Calculated properties

According to PBEsol+U, tetragonal EuAgSeF (space group P4/nmm, No. 129) has a magnetic moment of 7.0 μB/formula unit.
At the r²SCAN+rVV10 level, orthorhombic Sm₂InTe (space group Cmcm, No. 63) (remark: 4f moments left out) shows a net moment per formula unit of 0.00 μB.
According to DFT (r2SCAN), Ti2NbMo (space group C2/m) has a total spin moment of 0.00 μB/formula unit.
At the DFT (r2SCAN) level, hexagonal Gd₂Ru₃Os (space group P6₃/mmc, No. 194) shows a total magnetic moment of 12.38 μB/formula unit.
According to DFT (r2SCAN), cubic La₄NiAl (space group F-43m, No. 216) has a magnetic moment of 0.91 μB/formula unit.
At the DFT-PBEsol level, tetragonal CaSnSb₂ (space group P4/mmm, No. 123) shows a net magnetisation of 0.00 μB per formula unit.
According to DFT-PBE, rhombohedral manganese(II) niobate (MnNb₂O₆) (space group R3, No. 146) has a net magnetic moment of 0.00 μB per formula unit.
According to r²SCAN+rVV10, NiC4N4H4 (space group C2/m) has a magnetic moment of 0.00 μB/formula unit.
At the vdW-DF2 level, tetragonal TbZrSb (space group I4/mmm, No. 139) (remark: other calculations of this phase find no net moment) shows a total magnetic moment of 6.19 μB/formula unit.
At the r²SCAN+rVV10 level, monoclinic CdMoO₂(PO₄) (space group P2₁/c, No. 14) shows a total spin moment of 0.00 μB/formula unit.
According to DFT (r2SCAN), cubic Sc₆Os₇Al₁₆ (space group Fm-3m, No. 225) has a net moment per formula unit of 0.00 μB.
At the r²SCAN+U level, orthorhombic diiron nickel tetraoxide (NiFe₂O₄) (space group Pmma, No. 51) shows a net magnetisation of 0.00 μB per formula unit.
At the DFT (r2SCAN) level, orthorhombic YNiCu (space group Imm2, No. 44) shows a magnetic moment per formula unit of 0.00 μB.
At the DFT (r2SCAN) level, hexagonal Ge₂WN₄ (space group P6₃/mmc, No. 194) shows a magnetic moment of 0.00 μB/formula unit.
According to r²SCAN+rVV10, orthorhombic Cu₂ZnFe₂Al₂Te₈ (space group Cmm2, No. 35) has a total magnetic moment per formula unit of 0.00 μB.
At the DFT-PBE level, rock-salt EuTe (space group Fm-3m) shows a total spin moment of 7.0 μB/formula unit.
According to r²SCAN+rVV10, orthorhombic BaZnMnTe₃ (space group Cmcm, No. 63) has a magnetic moment of 0.00 μB per formula unit.
According to r²SCAN+rVV10, CaPb2MgTe2O12 (space group I41md) has a net moment per formula unit of 0.00 μB.
According to BLYP, cubic iron monoaluminide (FeAl) (space group Pm-3m, No. 221) has a net magnetic moment of 0.7 μB per formula unit.
According to DFT (r2SCAN), orthorhombic Pt₂Ge (space group Pnma, No. 62) has a magnetic moment of 0.00 μB/formula unit.
According to hybrid DFT (HSE06), cubic HfIrCoAl (space group F-43m, No. 216) (remark: other calculations of this phase find no net moment) has a net moment per formula unit of 1.0 μB.
According to DFT (r2SCAN), CaLaCrMoO6 (space group Pc) has a magnetic moment of 1.0 μB per formula unit.
At the DFT (r2SCAN) level, monoclinic barium bismuth oxide (space group C2/m, No. 12) shows a net moment per formula unit of 0.00 μB.
According to DFT-PBEsol, trigonal Co₃Cu₄Ti (space group P3m1, No. 156) (remark: another spin order may be lower) has a net magnetisation of 4.53 μB per formula unit.
According to PW91, L21 TiCo₂Mn has a total spin moment of 4.92 μB/formula unit.
At the PBEsol+SOC level, rutile vanadium(IV) oxide (space group P4₂/mnm, No. 136) shows a net magnetic moment of 1.00 μB/formula unit.
According to r²SCAN+rVV10, orthorhombic Cu₂ZnSnO₄ (space group Cmcm, No. 63) has a net moment of 0.00 μB/formula unit.
At the r²SCAN+rVV10 level, monoclinic CsNbSBr₄ (space group C2, No. 5) shows a magnetic moment of 0.00 μB/formula unit.
According to optPBE-vdW, cubic Nb₂MoCo (space group Fm-3m, No. 225) (remark: another spin order may be lower) has a magnetic moment of 1.07 μB per formula unit.
According to DFT (r2SCAN), tetragonal CuHgF₄ (space group I4/mcm, No. 140) has a magnetic moment of 0.00 μB/formula unit.
According to DFT (r2SCAN), monoclinic CrMnB₈ (space group P2/m, No. 10) (remark: the magnetic order is undecided) has a magnetic moment per formula unit of 0.78 μB.
According to DFT (r2SCAN), hexagonal PbZr₃N₂ (space group P-6m2, No. 187) has a magnetic moment per formula unit of 0.00 μB.